| Compound | Space group | Functional | Gold 5d occupation number per atom | Occupied Au 5d band center relative to the valence band maximum [eV] | Selenium 4p occupation number per atom | Occupied Se 4p band center relative to the valence band maximum [eV] | Sulfur 3p occupation number per atom | Occupied S 3p band center relative to the valence band maximum [eV] |
|---|---|---|---|---|---|---|---|---|
| Au2Na2SeS | No. 38 | r²SCAN | 9.6 | -3.35 | 4.9 | -2.53 | 4.9 | -2.79 |